Calculated properties

[r2SCAN+rVV10] orthorhombic Ag2TiNbS4 in Pmmn, no. 59: conventional cell volume (16 atoms) = 301.6 Å³